First-principles data

Task: estimate the r2SCAN result for NaBa3IrO6 (space group R-3c, rhombohedral).
Answer: me* (DOS) 5.6 mₑ, effective conduction band density of states (300 K) 3.3e+20 cm^-3, energy of the next same-spin conduction band above the lowest conduction band 0.00 eV, mh 27 mₑ, hole DOS effective mass 13 mₑ and effective density of states in the valence band at room temperature 1.2e+21 cm^-3

Task: estimate the r2SCAN result for LiHoS2 (space group R-3m, rhombohedral).
Answer: me* (DOS) 1.2 mₑ, effective conduction band density of states (300 K) 3.2e+19 cm^-3, energy separation between the two lowest conduction bands 2.92 eV, mh 0.96 mₑ, hole DOS effective mass 2.8 mₑ and effective density of states in the valence band at room temperature 1.2e+20 cm^-3

Q: What does r2SCAN+rVV10 give for Rb3NaCe3S8 (space group R-3m)?
A: The me* (DOS) is 39 mₑ, the effective conduction band density of states (300 K) is 6.1e+21 cm^-3, the energy separation between the two lowest conduction bands is 0.00 eV, the mh is 7.1 mₑ, the hole DOS effective mass is 9.5 mₑ and the effective density of states in the valence band at room temperature is 7.4e+20 cm^-3.

Task: estimate the r2SCAN result for NaMg2InF8 (space group Cmmm, orthorhombic).
Answer: me* (DOS) 0.66 mₑ, effective conduction band density of states (300 K) 1.3e+19 cm^-3, energy separation between the two lowest conduction bands 4.29 eV, mh 19 mₑ, hole DOS effective mass 27 mₑ and effective density of states in the valence band at room temperature 3.5e+21 cm^-3

Task: estimate the r2SCAN+rVV10 result for K2Ag2ThS4 (space group C2/m).
Answer: me* (DOS) 0.78 mₑ, effective conduction band density of states (300 K) 1.7e+19 cm^-3, energy separation between the two lowest conduction bands 0.34 eV, mh 1.1 mₑ, hole DOS effective mass 2.2 mₑ and effective density of states in the valence band at room temperature 8e+19 cm^-3

Q: What does r2SCAN+rVV10 give for CaInNpCl6 (space group P-31c, trigonal)?
A: The me* (DOS) is 31 mₑ, the effective conduction band density of states (300 K) is 4.4e+21 cm^-3, the energy of the next same-spin conduction band above the lowest conduction band is 0.00 eV, the ΔE from CBM to opposite-spin CBM is 0.83 eV, the mh is 47 mₑ and the hole DOS effective mass is 16 mₑ.

Task: estimate the r2SCAN+rVV10 result for C21H15NS (space group P-1, triclinic).
Answer: me* (DOS) 3.5 mₑ, effective conduction band density of states (300 K) 1.6e+20 cm^-3, energy separation between the two lowest conduction bands 0.01 eV, mh 13 mₑ, hole DOS effective mass 8.5 mₑ and effective density of states in the valence band at room temperature 6.2e+20 cm^-3

Task: estimate the r2SCAN result for UNp4S10 (space group I4/m, tetragonal).
Answer: me* (DOS) 7.1 mₑ, effective conduction band density of states (300 K) 4.8e+20 cm^-3, energy of the next same-spin conduction band above the lowest conduction band 0.01 eV, ΔE from CBM to opposite-spin CBM 0.96 eV, mh 6.8 mₑ and hole DOS effective mass 10 mₑ

Q: What does r2SCAN+U give for YCrO3 (space group Pnma)?
A: The me* (DOS) is 4.2 mₑ, the effective conduction band density of states (300 K) is 2.1e+20 cm^-3, the energy of the next same-spin conduction band above the lowest conduction band is 0.00 eV, the mh is 3.8 mₑ, the hole DOS effective mass is 7.6 mₑ and the effective density of states in the valence band at room temperature is 5.2e+20 cm^-3.

Q: What does r2SCAN give for SrWON2 (space group Pmc21)?
A: The me* (DOS) is 0.73 mₑ, the effective conduction band density of states (300 K) is 1.6e+19 cm^-3, the energy separation between the two lowest conduction bands is 0.62 eV, the mh is 1.3 mₑ, the hole DOS effective mass is 3.5 mₑ and the effective density of states in the valence band at room temperature is 1.6e+20 cm^-3.

Q: What does r2SCAN+rVV10 give for TlMgNpCl6 (space group P-31c, trigonal)?
A: The me* (DOS) is 30 mₑ, the effective conduction band density of states (300 K) is 4.2e+21 cm^-3, the energy of the next same-spin conduction band above the lowest conduction band is 0.00 eV, the hole DOS effective mass is 24 mₑ, the effective density of states in the valence band at room temperature is 3e+21 cm^-3 and the splitting between the top valence band and the next same-spin band is 0.00 eV.

Task: estimate the r2SCAN+rVV10 result for BaUS3 (space group Imma, orthorhombic).
Answer: me* (DOS) 1.6 mₑ, effective conduction band density of states (300 K) 5.1e+19 cm^-3, energy of the next same-spin conduction band above the lowest conduction band 0.20 eV, ΔE from CBM to opposite-spin CBM 0.92 eV, mh 3.4 mₑ and hole DOS effective mass 3.9 mₑ